When CuGe2SnO5 (P3m1) is calculated with rev-vdW-DF2, the cell volume V (9 atoms) is 132.8 Å³.

We ran r²SCAN on SrK3F5 (P-6m2) and found that its cell volume V is 179.2 Å³, its number of atoms in the cell is 9 and its volume per atom is 19.91 Å³.

We ran PET-OMat-S (machine-learned potential) on InRu2Y3 (P4/mmm) and found that its cell volume V is 133.1 Å³, its number of atoms in the cell is 6 and its volume per atom is 22.18 Å³.

When LaLi2KBr6 (R3) is calculated with HSE, the cell volume V (hexagonal axes) is 936.5 Å³ and the number of atoms in the cell is 30.

When BaCs2I4 (I-42d) is calculated with r2SCAN+rVV10, the cell volume V is 1306 Å³ and the number of atoms in the cell is 28.

When UB4 (P4/mbm) is calculated with r²SCAN, the cell volume V (20 atoms) is 202.0 Å³ and the volume per atom is 10.10 Å³.

We ran GGA-PBEsol on YB6 (Pm-3m) and found that its cell volume V (7 atoms) is 67.78 Å³ and its volume per atom is 9.683 Å³.

When Al2CuRu (R3m) is calculated with HSE, the cell volume V (hexagonal axes) is 166.9 Å³, the number of atoms in the cell is 12 and the volume per atom is 13.91 Å³.

When AlCuY (P-62m) is calculated with r²SCAN, the cell volume V (9 atoms) is 171.1 Å³.

When AlAs is calculated with rev-vdW-DF2, the cell volume V (Z = 4) is 185.4 Å³ and the volume per atom is 23.18 Å³.

We ran r2SCAN+D3(BJ) on Sc2S3 (Fddd) and found that its cell volume V (80 atoms) is 1673 Å³.

When Ca3NP (Pm-3m) is calculated with GGA-PBEsol, the cell volume V (Z = 1) is 101.8 Å³ and the volume per atom is 20.37 Å³.

We ran SevenNet-l3i5 (machine-learned potential) on TaNbVSi6 (P2) and found that its cell volume V (Z = 1) is 127.6 Å³.

When ordered AlAs0.5P0.5 (P-4m2) is calculated with r2SCAN+rVV10, the cell volume V (4 atoms) is 85.96 Å³.

When La10C2O3N5 (C2/m) is calculated with r2SCAN+rVV10, the cell volume V is 740.0 Å³ and the number of formula units Z is 2.

When Sn6V6Hf (P6/mmm) is calculated with PET-MAD-S 1.6 (machine-learned potential), the cell volume V (Z = 1) is 233.6 Å³.

We ran GGA-PBE on MoZrN2 (P-3m1) and found that its cell volume V (4 atoms) is 44.45 Å³.

We ran LDA on 1T-Sc2CCl2 and found that its cell volume V is 84.83 Å³, its number of atoms in the cell is 5 and its volume per atom is 16.97 Å³.

When AgZn2BO4 (I-42m) is calculated with HSE, the cell volume V (16 atoms) is 167.4 Å³.

When CuAu-ordered Ga0.5Al0.5N is calculated with RPBE, the cell volume V is 45.40 Å³, the number of atoms in the cell is 4 and the volume per atom is 11.35 Å³.

When PtTiTe4 (P2/m) is calculated with PBE+D3(BJ), the cell volume V is 152.7 Å³ and the number of atoms in the cell is 6.

When Ca5Sr (C2/m) is calculated with GGA-PBE, the cell volume V (Z = 2) is 529.2 Å³.

We ran r²SCAN on Cs2BeSnTe4 (C2/c) and found that its cell volume V (64 atoms) is 2572 Å³.

When SnCaI4 (C2/m) is calculated with rev-vdW-DF2, the cell volume V is 486.3 Å³ and the number of formula units Z is 2.